Simulation summary

compound	space group	method	result
Co2NiCu	R-3m	r2SCAN meta-GGA	bare Drude plasma energy 7.05 eV; lowest of the three principal unscreened plasma energies 6.15 eV; lowest plasmon frequency 11.65 eV; negative of the ratio of the real to the imaginary part of the permittivity at 633 nm 0.51; α_s (opaque sample) 30 %; fraction of daylight transmitted by a 10-nm-thick film 22 %
Ti2CoNiPt2Zn2	P-4m2	r2SCAN meta-GGA	Ti 3d orbital occupancy per atom 3.0; DOS-weighted average of E − E_F over occupied Ti 3d states -2.62 eV; Co 3d orbital occupancy per atom 7.9; DOS-weighted average of E − E_F over occupied Co 3d states -2.32 eV; Ni 3d orbital occupancy per atom 8.9; DOS-weighted average of E − E_F over occupied Ni 3d states -1.91 eV
ordered MoSe0.25Te1.75	Pm	rev-vdW-DF2	E_f -0.30 eV per atom
Rh5Sb3	Cmmm	DFT (PBEsol)	mean atomic volume 16.1 Å³/atom